Formula & Symmetry & Theory & Fröhlich binding energy for holes [meV] & Fröhlich polaron binding energy Ep (electron) [meV] \\
\hline
AuP & Imma & r2SCAN & 0.3 & 0.3 \\
monoclinic SrBiO3 & - & r2SCAN & 108 & 58 \\